{"compound": "MnSc2Mo2O12", "space_group": "Pbcn", "system": "(100) facet", "method": "DFT (r2SCAN)", "valence band maximum below the vacuum level [eV]": 7.1}